Q: What does r2SCAN meta-GGA give for orthorhombic Pt₂RuNi (space group Pmmm, No. 47)?
A: The resistivity × MFP, worst axis is 13.9 ×10⁻¹⁶ Ω m².

Q: What does r2SCAN meta-GGA give for tetragonal Sn₄Pt₃IrSc₂ (space group P4̄m2, No. 115)?
A: The resistivity × MFP, worst axis is 19.4 ×10⁻¹⁶ Ω m².

Q: What does r2SCAN meta-GGA give for ZnGa6Sn2 (space group C2/m)?
A: The resistivity × MFP, worst axis is 14.7 ×10⁻¹⁶ Ω m².

Q: What does r2SCAN+rVV10 give for SrZn2Bi2 (space group Fmmm)?
A: The resistivity × MFP, worst axis is 156 ×10⁻¹⁶ Ω m².

Task: estimate the r2SCAN meta-GGA result for monoclinic Rh₂FeSr₂ (space group C2/c, No. 15).
Answer: resistivity × MFP, worst axis 80.9 ×10⁻¹⁶ Ω m²

Task: estimate the r2SCAN meta-GGA result for rhombohedral Pt₈Ca₃Sr (space group R3m, No. 160).
Answer: resistivity × MFP, worst axis 13.0 ×10⁻¹⁶ Ω m²

Task: estimate the r2SCAN meta-GGA result for orthorhombic SnNi₃Y₄ (space group Pmm2, No. 25).
Answer: resistivity × MFP, worst axis 56.7 ×10⁻¹⁶ Ω m²

Task: estimate the r2SCAN meta-GGA result for tetragonal BiIn₇Rb₂ (space group P4̄m2, No. 115).
Answer: resistivity × MFP, worst axis 129 ×10⁻¹⁶ Ω m²

Task: estimate the r2SCAN meta-GGA result for trigonal TiSc₃C₂Se₂ (space group P3m1, No. 156).
Answer: resistivity × MFP, worst axis 366 ×10⁻¹⁶ Ω m²

Q: What does r2SCAN meta-GGA give for orthorhombic Ga₃AgSr₄ (space group Pmm2, No. 25)?
A: The resistivity × MFP, worst axis is 81.4 ×10⁻¹⁶ Ω m².

Q: What does r2SCAN meta-GGA give for orthorhombic Au₂Pd₃Fe (space group Cmmm, No. 65)?
A: The resistivity × MFP, worst axis is 15.0 ×10⁻¹⁶ Ω m² and the spin polarization P of the electric current is 59 %.

Task: estimate the r2SCAN meta-GGA result for monoclinic Ni₃Te₂Se₄ (space group C2/m, No. 12).
Answer: resistivity × MFP, worst axis 71.8 ×10⁻¹⁶ Ω m²

Q: What does r2SCAN meta-GGA give for tetragonal Pt₂RhV (space group P4/mmm, No. 123)?
A: The resistivity × MFP, worst axis is 8.41 ×10⁻¹⁶ Ω m² and the spin polarization P of the electric current is 38 %.

Q: What does r2SCAN meta-GGA give for monoclinic Ga₁₁RhLa (space group C2/m, No. 12)?
A: The resistivity × MFP, worst axis is 21.3 ×10⁻¹⁶ Ω m².

Q: What does r2SCAN+rVV10 give for triclinic Ti₂AgTe₄ (space group P1̄, No. 2)?
A: The resistivity × MFP, worst axis is 179 ×10⁻¹⁶ Ω m².

Q: What does r2SCAN meta-GGA give for monoclinic GaPdBa (space group C2/m, No. 12)?
A: The resistivity × MFP, worst axis is 41.1 ×10⁻¹⁶ Ω m².